PET-OMat-S+D3(BJ) (machine-learned potential) predicts that tetragonal ZrO2 has a unit-cell volume of 67.85 Å³ and a number of formula units Z of 2.

r2SCAN+rVV10 gives RbYZnTe3 (Cmcm) a unit cell volume of 811.4 Å³ and a number of formula units Z of 4.

r2SCAN meta-GGA predicts that Ba2Au3Ga6 (P-62m, no. 189) has a unit cell volume of 252.4 Å³ and a number of atoms in the cell of 11.

rev-vdW-DF2 gives P2Se3 (P21/c, no. 14) (remark: doubtful: it relaxed to a cell whose proportions differ from the given one's by over 8%) a volume of the unit cell of 486.1 Å³, a number of atoms in the cell of 20 and a volume per atom of 24.31 Å³.